Computed values

According to PBEsol+DMFT, Sc₄Co₃Ga (P4/mmm, no. 123) has a Sommerfeld coefficient of 17.712 mJ/(mol K²).
According to PBEsol+DMFT, a slab cut parallel to the (110) plane of Ti₃W₂Zn (around 9 Å in thickness) has a Sommerfeld coefficient of 22.758 mJ/(mol K²).